Computed values

| compound | symmetry | method | remark | heat of formation [eV per atom] | experimental value |
|---|---|---|---|---|---|
| Au15Pd2Sr2 | R-3m | r2SCAN | - | -0.32 | - |
| Na3SbO4 | P2/c | r2SCAN | - | -1.83 | Na3SbO4 (phase not stated): formation enthalpy -352 kcal/mol (298 K) |
| PPtSb | P213 | HSE06 | - | -0.65 | - |
| Lu4PdPt3Si4 | C2 | r2SCAN | - | -1.14 | - |
| ordered Sc0.4In0.6N | Imm2 | optB88-vdW | doubtful: it includes the strain energy of another functional's geometry | -0.75 | - |
| Cu4LaPt | F-43m | r2SCAN+SOC | - | -0.30 | - |
| CaLaS2 | P4/mmm | r2SCAN | - | -2.42 | - |
| BaCaZnS3 | Cmcm | r2SCAN | - | -1.96 | - |